Computed values

Crystal  Space group  Method  Hole self-trapping energy [eV]  Self-trapped hole level depth [eV]
MgV$_2$Si$_{21}$O$_{48}$  C2  r2SCAN+rVV10  1.10  2.32